Simulation summary

With PET-OMAD-S (machine-learned potential), we obtain for CaGaN [P4/nmm, no. 129] an entropy at 298.15 K of 80.49 J/(mol K). Calculations on CaMg2Sb2 [P-3m1, no. 164] with PBEsol yield an entropy at 298.15 K of 179.40 J/(mol K).